First-principles data

According to r2SCAN, InP has a unit cell volume of 205.9 Å³ and a number of atoms in the cell of 8.
At the PET-OMAD-S (machine-learned potential) level, LuTaO4 (P-4m2) shows a unit-cell volume (6 atoms) of 66.52 Å³.
According to LDA, YRhPdIn (F-43m) has a conventional cell volume of 282.3 Å³, a number of atoms in the cell of 16 and a volume per atom of 17.64 Å³.
At the PBEsol level, GeSi5 (P2/m) shows a volume of the conventional unit cell (Z = 2) of 246.6 Å³.
At the r2SCAN level, V5Se2S6 (C2/m) shows a unit cell volume (26 atoms) of 474.8 Å³ and a volume per atom of 18.26 Å³.
At the MS-B86bl level, Ta4InC2As (P-6m2) shows a volume of the unit cell (Z = 1) of 118.4 Å³.
According to PBE+D3(BJ), Al2NP (P3m1) has a volume of the conventional unit cell (Z = 2) of 108.0 Å³.
According to r2SCAN, Co3Ni (P63/mmc) has a volume of the unit cell of 84.72 Å³ and a number of atoms in the cell of 8.